First-principles data

crystal	symmetry	method	result
NaPd3Sn2	P6mm, #183	r2SCAN	first-neighbor distance r(Pd–Sn) 2.70 Å; first-neighbor distance r(Na–Pd) 3.02 Å
K2Se2O5	P1, #1	r2SCAN	electron density-of-states effective mass 5.1 m_0; N_c at 300 K 2.9e+20 per cm³; CB1–CB2 separation 0.84 eV; valence-band hole effective mass 7.1 m_0; density of states effective mass of holes 7.0 m_0; effective density of states in the valence band at 300 K 4.7e+20 per cm³
Zr5Pb3Si	P63/mcm, #193	r2SCAN	phonon cut-off frequency ν_max 362 1/cm; average phonon frequency 150 1/cm; Debye temperature Θ_D based on the mean phonon frequency ⟨ω⟩ 289 K; max. phononic bandgap width 77 1/cm; zero-point energy 28.0 meV/atom; mass-specific isochoric heat capacity at 298 K 0.192 J/(g K)
PbZrO4	I41/a	r2SCAN+rVV10	ΔH_f -2.38 eV/atom